Compound	Symmetry	Functional	Remark	Net magnetic moment [μB/formula unit]
Cs1 In1 Mo2 O8	No. 148	DFT-r2SCAN	-	0.00
Eu1 In2 Mg6	No. 123	PBEsol+SOC	another spin order may be lower	6.81
Al2 N1 Ti6	No. 139	DFT-r2SCAN	the magnetic order is undecided	0.75
Fe7 Ni1	No. 229	DFT (LDA)	-	15.28
Ga4 Li1 Yb1	No. 187	DFT-r2SCAN	-	0.00
Mn2 O6 Si1	No. 60	r2SCAN+U	-	0.00
Cu3 O6 W1	No. 205	r2SCAN+U	-	0.00
Co5 Ge3	No. 65	DFT (LDA)	-	0.00